Simulation summary

Q: What does r²SCAN give for Sn2Se3 (P-3m1)?
A: The unit-cell volume (5 atoms) is 134.7 Å³.

Task: estimate the r²SCAN result for Cu₂MgLa (P6₃/mmc, No. 194).
Answer: unit-cell volume 166.6 Å³ and number of atoms in the cell 8

Q: What does BEEF-vdW give for InZr₂C MAX phase (P6₃/mmc, No. 194)?
A: The unit-cell volume is 148.9 Å³ and the number of atoms in the cell is 8.

Task: estimate the vdW-DF3-opt2 result for ZrBaSe₃ (Pnma, No. 62).
Answer: unit-cell volume (20 atoms) 539.4 Å³ and volume per atom 26.97 Å³

Task: estimate the r2SCAN+D3 result for BiTeCl (P6₃mc, No. 186).
Answer: unit-cell volume 198.8 Å³ and number of atoms in the cell 6

Task: estimate the r2SCAN+rVV10 result for C₃H₂K₂O₅ (P2₁/c, No. 14).
Answer: unit-cell volume 605.3 Å³ and number of formula units Z 4

Task: estimate the r2SCAN+rVV10 result for W₃MoS₄Se₄ (P1, No. 1).
Answer: unit-cell volume (12 atoms) 233.1 Å³

Task: estimate the r²SCAN result for CuNi₁₅Si₂₄ (P3m1, No. 156).
Answer: unit-cell volume 515.6 Å³ and number of atoms in the cell 40